{"compound": "Ca7Ge6La4", "space_group": "C2/m", "method": "r2SCAN meta-GGA", "volume of the unit cell [Å³]": 999.9, "number of formula units Z": 2}
{"compound": "Au2BiIn", "space_group": "Pm", "method": "MS1", "volume of the unit cell (Z = 1) [Å³]": 89.16}
{"compound": "Ag2GeS3", "space_group": "Cc", "method": "r2SCAN meta-GGA", "conventional cell volume [Å³]": 522.5, "number of atoms in the cell": 24}
{"compound": "Al6AsP5", "space_group": "Cm", "method": "r2SCAN meta-GGA", "unit-cell volume (24 atoms) [Å³]": 500.6}
{"compound": "Ru5Si4Ta", "space_group": "P4/mmm", "method": "HSE06 hybrid DFT", "unit cell volume [Å³]": 128.4, "number of formula units Z": 1, "volume per atom [Å³]": 12.84}
{"compound": "SnCdSSe", "space_group": "Pm", "method": "rev-vdW-DF2", "unit cell volume (Z = 2) [Å³]": 194.1}
{"compound": "Ca2LaPSi", "space_group": "P4mm", "method": "WC", "volume of the unit cell (5 atoms) [Å³]": 157.1}
{"compound": "Mg4RhAg", "space_group": "P4/mmm", "method": "N12", "cell volume V [Å³]": 106.2, "number of formula units Z": 1, "volume per atom [Å³]": 17.70}
{"compound": "TaVN2", "space_group": "P-6", "method": "GGA-PBEsol", "cell volume (12 atoms) [Å³]": 121.4}
{"compound": "rock-salt AlAs", "space_group": "Fm-3m", "method": "MS2", "conventional cell volume [Å³]": 144.3, "number of atoms in the cell": 8}
{"compound": "Cs2SeF2Br4", "space_group": "I4/mmm", "method": "r2SCAN+D3(BJ)-ATM", "unit-cell volume (18 atoms) [Å³]": 579.0}
{"compound": "orthorhombic tridymite (O2Si)", "space_group": "C222_1", "method": "non-SCC DFTB (tight binding)", "unit cell volume [Å³]": 333.8, "number of atoms in the cell": 24}
{"compound": "F5S2Si", "space_group": "C2/m", "method": "r2SCAN+D3(BJ)", "cell volume [Å³]": 227.2, "number of atoms in the cell": 16}
{"compound": "Hg3Li4Sm", "space_group": "Cmcm", "method": "r2SCAN meta-GGA", "unit cell volume (Z = 4) [Å³]": 655.7}
{"compound": "Al2FeSc", "space_group": "P4/mmm", "method": "GGA-PBEsol", "remark": "doubtful: it relaxed to a cell whose proportions differ from the given one's by over 8%", "cell volume V (4 atoms) [Å³]": 59.75}
{"compound": "FeMo5Ge2", "space_group": "P-4m2", "method": "HSE06 hybrid DFT", "cell volume V (8 atoms) [Å³]": 116.9}
{"compound": "Ba4GeO3", "space_group": "P2_1/m", "method": "r2SCAN meta-GGA", "volume of the conventional unit cell [Å³]": 776.3, "number of atoms in the cell": 32, "volume per atom [Å³]": 24.26}
{"compound": "Mg3Sn2SiN6", "space_group": "P31m", "method": "PET-OMat-S+D3(BJ) (machine-learned potential)", "volume of the conventional unit cell (Z = 1) [Å³]": 153.7}
{"compound": "HoIrSn", "space_group": "P-62m", "method": "r2SCAN meta-GGA", "volume of the unit cell [Å³]": 186.7, "number of formula units Z": 3}
{"compound": "HfO8Sn3", "space_group": "P-4m2", "method": "GGA-PBEsol", "volume of the unit cell (12 atoms) [Å³]": 135.8}
{"compound": "Y4Tc6RuRh", "space_group": "P-3m1", "method": "r2SCAN meta-GGA", "volume of the unit cell (12 atoms) [Å³]": 217.4}
{"compound": "MoN2", "space_group": "P-6m2", "method": "PET-MAD-S 1.6 (machine-learned potential)", "conventional cell volume [Å³]": 27.89, "number of atoms in the cell": 3}
{"compound": "AlCoPtTi", "space_group": "Pmmm", "method": "GGA-PBEsol", "volume of the unit cell [Å³]": 53.87, "number of atoms in the cell": 4}
{"compound": "GeNaO5Ta", "space_group": "C2/c", "method": "HSE06 hybrid DFT", "unit cell volume [Å³]": 416.0, "number of formula units Z": 4}